First-principles data

Zr2CN (space group P6_3/mmc) by PBEsol => unit cell volume 100.9 Å³, number of atoms in the cell 8, volume per atom 12.62 Å³
CuSnO2 (space group P4mm) by PBE+D3(BJ) => unit cell volume (4 atoms) 60.35 Å³
wurtzite indium nitride by r2SCAN => unit cell volume (Z = 2) 62.36 Å³, volume per atom 15.59 Å³
Ca3ZnO4 (space group P3_121) by r2SCAN => unit cell volume (Z = 3) 317.0 Å³
CoMnF6 (space group P-1) by r²SCAN+U => unit cell volume 351.1 Å³, number of atoms in the cell 24, volume per atom 14.63 Å³
Zr2Fe (space group I4/mcm) by r2SCAN => unit cell volume 222.6 Å³, number of atoms in the cell 12
NbRuMo2 (space group F-43m) by HSE06 => unit cell volume (Z = 4) 246.5 Å³
SnGeSi (space group P3m1) by PBEsol => unit cell volume (12 atoms) 305.5 Å³, volume per atom 25.46 Å³
CdHg6SeS6 (space group Imm2) by HSE06 => unit cell volume 738.2 Å³, number of atoms in the cell 28, volume per atom 26.36 Å³
HgZn4S4Te (space group Imm2) by HSE06 => unit cell volume 453.0 Å³, number of formula units Z 2
BaPd2Bi2 (space group P4/mmm) by MACE-MPA-0 (machine-learned potential) (remark: doubtful: it relaxed to a cell whose proportions differ from the given one's by over 8%) => unit cell volume (5 atoms) 142.9 Å³
GaP (space group R-3m) by LDA => unit cell volume (hexagonal axes) 236.4 Å³, number of formula units Z 6, volume per atom 19.70 Å³
B1 niobium monocarbide by r2SCAN => unit cell volume 90.02 Å³, number of formula units Z 4, volume per atom 11.25 Å³
Cd3PbSe4 (space group Pm-3m) by HSE06 => unit cell volume (Z = 1) 196.8 Å³
Li2PbMgAsPO8 (space group P3) by PBEsol => unit cell volume 157.2 Å³, number of formula units Z 1
Ag48In15P (space group P-6m2) by r2SCAN => unit cell volume (64 atoms) 1169 Å³, volume per atom 18.26 Å³